Within r2SCAN, NaCu2Ga3 in Cmcm is found to have a crystallographic density Dx of 5.83 g/cm3, a formation energy with respect to competing phases of 21 meV/atom, a cohesive energy of the solid of 3.05 eV atom⁻¹ and a N(EF) of 0.33 per eV per atom.

Zr3VSe8 in C2/m was studied in r²SCAN+rVV10, where its crystallographic density Dx equals 5.27 g/cm3.